Within DFT (LDA), RuIr [Pmma] is found to have a cell volume per atom of 13.5 Å³ per atom. VGe<sub>2</sub>O<sub>6</sub> [C2/c] was studied in CHGNet 0.3.0 (machine-learned potential), where its wavenumber of the lowest-lying optical phonon at the Brillouin zone centre (negative if imaginary) equals 46.99 1/cm. Within DFT-r2SCAN, LiBeAs [P4/nmm] is found to have a magnetization M of 0.00 μB/atom. Within DFT-r2SCAN, N and O on each other's sites in Hf2ON2 [I4/mmm] (charge: 0) is found to have a formation energy of a pair of neighbouring anti-site defects of 1.36 eV. Ni<sub>3</sub>Nb<sub>7</sub>O<sub>20</sub> [P-1] was studied in DFT-r2SCAN, where its crystallographic density D<sub>x</sub> equals 5.56 g/cc, its formation energy ΔE<sub>cp</sub> relative to the most competing phases equals 59 meV per atom, its cohesive energy equals 6.39 eV/atom and its density of states at the Fermi level equals 0.19 per eV per atom. ordered Hf<sub>0.5</sub>Zr<sub>0.5</sub>In [Cmmm] was studied in DFT-r2SCAN, where its d<sub>NN</sub>(Hf–Zr) equals 3.12 angstrom and its first-neighbor distance r(In–In) equals 3.12 angstrom. Within DFT-r2SCAN, CaScTaIr<sub>2</sub> [I-4m2] is found to have an average interband dielectric loss factor ε″ over the 800–2500 nm band of 27. CsHIBr [Pm] was studied in r2SCAN+rVV10, where its EFG V<sub>zz</sub> (Cs) equals 1.75 ×10²¹ V/m², its quadrupole asymmetry parameter for cesium equals 0.66, its absolute value of eQV_zz/h at the cesium nucleus equals 0.145 MHz, its frequency of the uppermost Cs NQR line equals 0.030 MHz, its EFG V<sub>zz</sub> (H) equals 0.56 ×10²¹ V/m² and its quadrupole asymmetry parameter for hydrogen equals 0.01. Within DFT-r2SCAN, NbNi3 [Pmmn] is found to have an intraband plasma frequency of 3.45 eV, an rms electron group velocity at E<sub>F</sub> of 2.93 ×10⁵ m/s, a figure of merit ρ<sub>0λ</sub> of 13.6 ×10⁻¹⁶ Ω m², a min. plasma freq. of 2.72 eV, a largest intraband plasma frequency of 3.84 eV and an electrical resistivity times electron mean free path (ρ·λ) for transport along the best axis of 10.5 ×10⁻¹⁶ Ω m². Within DFT-r2SCAN, La<sub>3</sub>Cu<sub>9</sub>In<sub>2</sub> [Immm] is found to have an average atomic basin volume of lanthanum from Bader analysis of 21.6 Å³, an average atomic basin volume of copper from Bader analysis of 16.8 Å³ and an average atomic basin volume of indium from Bader analysis of 20.5 Å³. Within DFT-r2SCAN, Co<sub>3</sub>Zn<sub>2</sub> [R-3m] is found to have a magnetic polarization J of 0.32 T and a spin polarization at the Fermi level of 25 %. Within r2SCAN+rVV10, C<sub>6</sub>H<sub>8</sub>FeN<sub>10</sub>O<sub>2</sub>S<sub>2</sub> [C2/c] is found to have a formation energy per atom of -0.05 eV/atom.